Computed values

[DFT (r2SCAN)] CaLaZnSn (F-43m): unscreened plasma energy of free electrons = 4.11 eV, lowest plasmon = 11.89 eV, sunlight absorbed by an opaque piece = 44 %, daylight through a 10 nm film = 20 %, mean interband ε2 from 800 to 2500 nm = 20
[TM] BaMgAsBr (P4/nmm): mean electron mass = 0.32 m_e
[r2SCAN with HSE06 band edges] lanthanum oxysulphate (La₂O₂(SO₄)) (C2/c), lanthanum vacancy, in the growth limit that most favours this defect: formation energy with Fermi level in mid gap = 0.49 eV
[DFT (r2SCAN)] CuP₃O₉ (P2₁2₁2₁): electron density of states mass = 11 m_e, effective density of conduction states at 300 K = 8.6e+20 per cm³, distance to the next conduction band of its spin = 0.00 eV, hole mass = 16 m_e, hole density of states mass = 7.2 m_e, effective density of valence states at 300 K = 4.9e+20 per cm³
[DFT (PBEsol)] lutetium vanadate (LuVO₄) (P2/c), (001) surface plane, thickness t = 7.6 Å: surface electron affinity = 4.93 eV
[r2SCAN shifted to the HSE06 gap] K3CeSc2S6 (C2/m): computed onset above band gap = 0.08 eV, onset of direct absorption at 10 per μm = 5.28 eV, direct absorption at 589 nm = 0.00 per μm, efficiency of an ideal solar cell 0.5 μm thick by direct absorption = 5.5 %
[hybrid DFT (HSE06)] CuHg2AlTe4 (Pmn21), Mg on Cu's site: transition level above valence band (+1/0) = 1.01 eV, transition level below conduction band (+1/0) = 0.00 eV
[DFT (r2SCAN)] Zr₄Co₃Cu (Pmm2) (remark: elastically unstable): density = 7.55 g/cm³
[vdW-DF3-opt1] LaNi₂In (Pmma): density of states within about 0.4 eV of the Fermi level = 0.663 states/eV per atom
[r2SCAN with HSE06 band edges] rutile SnO2 (P42/mnm), Cl on O's site, in the growth that favours it most (remark: further charges may be stable): formation energy with Fermi level in mid gap = 1.43 eV
[DFT (r2SCAN)] Sc2Pd4GeSi (Amm2): permittivity at 633 nm (ε1) = 3.0, permittivity at 633 nm (ε2) = 18
[DFT (PBEsol)] HfSiC₂ (P3m1), [0001] axis strained uniaxially by -0.5%: volume = 13.0 Å³/atom
[r2SCAN+rVV10] C₁₉H₂₄Cl₂N₂O₉ (P1): bulk modulus = 14 GPa
[r2SCAN+rVV10 shifted to the HSE06 gap] C₁₆H₁₄N₂O₁₀ (P-1): refractive index at 589 nm (at 52° from b) = 1.53, refractive index at 589 nm (at 43° from a) = 1.84, refractive index at 589 nm (at 37° from c) = 2.32
[r2SCAN+rVV10] RbCrP₂Se₇ (C2): mean Bader charge (Rb) = 0.85 e, mean Bader charge (Cr) = 1.27 e, mean Bader charge (P) = 0.52 e, mean Bader charge (Se) = -0.45 e
[DFT (r2SCAN)] Si(110)–BaSi interface: interface energy = 0.77 J/m²